Q: What does r²SCAN+rVV10 give for C12H11Br2NO2 (space group P-1)?
A: The B/G is 2.27, the P-wave velocity V<sub>P</sub> is 3.27 km s⁻¹, the speed of sound (transverse waves) is 1.72 km s⁻¹, the mean sound velocity v<sub>m</sub> is 1.92 km s⁻¹, the Debye characteristic temperature is 262 K and the minimum phonon thermal conductivity is 0.78 W/m-K.

Q: What does DFT-r2SCAN give for lanthanum iridium germanide (La<sub>3</sub>Ir<sub>7</sub>Ge<sub>2</sub>) (space group R-3m, no. 166) (remark: metallic, and in good metals electrons carry most of the heat)?
A: The B/G is 2.42, the P-wave velocity V<sub>P</sub> is 4.49 km s⁻¹, the speed of sound (transverse waves) is 2.32 km s⁻¹, the mean sound velocity v<sub>m</sub> is 2.59 km s⁻¹, the Debye characteristic temperature is 292 K and the minimum phonon thermal conductivity is 0.73 W/m-K.

Task: estimate the DFT-r2SCAN result for Cu<sub>3</sub>AsSe<sub>2</sub>S<sub>2</sub> (space group Fmm2, no. 42).
Answer: B/G 2.42, P-wave velocity V<sub>P</sub> 4.72 km s⁻¹, speed of sound (transverse waves) 2.44 km s⁻¹, mean sound velocity v<sub>m</sub> 2.73 km s⁻¹, Debye characteristic temperature 301 K and minimum phonon thermal conductivity 0.73 W/m-K

Task: estimate the DFT-r2SCAN result for FeIr<sub>4</sub>ZnGa<sub>2</sub> intermetallic (space group P4/mmm, no. 123) (remark: metallic, and in good metals electrons carry most of the heat).
Answer: B/G 2.33, P-wave velocity V<sub>P</sub> 5.01 km s⁻¹, speed of sound (transverse waves) 2.62 km s⁻¹, mean sound velocity v<sub>m</sub> 2.93 km s⁻¹, Debye characteristic temperature 365 K and minimum phonon thermal conductivity 1.0 W/m-K